Calculated properties

| Crystal | Space group | Method | Remark | Undoped conductivity-to-relaxation-time ratio in the third most conductive principal direction at room temperature [×10¹⁸ per Ω m s] | Undoped conductivity-to-relaxation-time ratio in the third most conductive principal direction at 600 K [×10¹⁸ per Ω m s] | Undoped conductivity-to-relaxation-time ratio in the third most conductive principal direction at 900 K [×10¹⁸ per Ω m s] |
|---|---|---|---|---|---|---|
| Bi3AsTe3 | P2_1/m | r2SCAN+SOC | The undoped crystal's own electrons and holes change the coefficient by 10 μV/K or more up to 10²⁰ per cm³ at 300 K, up to 10²¹ at 600 K and up to 10²¹ at 900 K, and the second set's often at heavier doping and lower temperature too. Those values, of which some even have their sign reversed, hang on the overlap, and on giving electrons and holes the same relaxation time. r2SCAN can close a real gap. HSE06 gives these bands no gap | 6.4 | 13 | 22 |